Calculated properties

| compound | space group | method | result |
|---|---|---|---|
| Eu2MgH6 | P-3m1 | MACE-MPA-0 (machine-learned potential) | conventional cell volume 101.5 Å³; number of atoms in the cell 9 |
| Rb2Al2H3 | Pmma | r²SCAN | conventional cell volume (Z = 2) 358.1 Å³ |
| NaNiVO4 | Cmcm | PBEsol | conventional cell volume 316.5 Å³; number of atoms in the cell 28 |
| Ta4Ge3C | P-43m | PET-MAD-S 1.6 (machine-learned potential) | conventional cell volume (Z = 1) 169.8 Å³ |
| Zr2IrPt3Si4 | P-4m2 | SG4 | conventional cell volume 157.4 Å³; number of formula units Z 1; volume per atom 15.74 Å³ |
| RbZnH3 | R3m | r²SCAN | conventional cell volume (hexagonal axes, Z = 3) 261.4 Å³ |
| YPdCd4 | F-43m | r2SCAN+SOC | conventional cell volume (24 atoms) 507.3 Å³ |
| SrNi3 | R-3m | PBEsol | conventional cell volume (hexagonal axes) 211.3 Å³; number of formula units Z 3 |
| RuSi | P4/nmm | PET-OMAD-S (machine-learned potential) | conventional cell volume (4 atoms) 51.97 Å³ |
| Ru2HfSi | P4/mmm | PET-OMAD-S (machine-learned potential) | conventional cell volume 57.31 Å³; number of atoms in the cell 4; volume per atom 14.33 Å³ |
| PtAu2 | P-3m1 | PBEsol | conventional cell volume (3 atoms) 48.73 Å³ |
| PtZnSi | P4/nmm | PBEsol | conventional cell volume (Z = 2) 97.87 Å³ |
| V2CO | R-3m | SevenNet-l3i5 (machine-learned potential) | conventional cell volume (hexagonal axes) 120.2 Å³; number of formula units Z 3; volume per atom 10.02 Å³ |
| BaSbSe2S | P21/c | vdW-DF-cx | conventional cell volume (20 atoms) 551.2 Å³; volume per atom 27.56 Å³ |
| MgCd2Sc3Ta3 | Fmm2 | PBEsol | conventional cell volume (Z = 4) 708.7 Å³ |
| Ce3Pd20Ge6 | Fm-3m | r²SCAN | conventional cell volume 1949 Å³; number of formula units Z 4 |